First-principles data

ordered Mg0.25Cd0.75S in P-43m, No. 215, point defect Bi_S by the study of a defect (r2SCAN+rVV10, against HSE06's band edges) → formation energy of the defect with the Fermi level at mid-gap, under growth conditions that favour it 2.13 eV
TeS in P3121, interstitial H by the study of a defect (r2SCAN+rVV10, against HSE06's band edges) → formation energy of the defect with the Fermi level at mid-gap, under growth conditions that favour it 1.41 eV